monoclinic Be4TiN4 (#15); DFT-r2SCAN; magnetic moment 0.00 μB/formula unit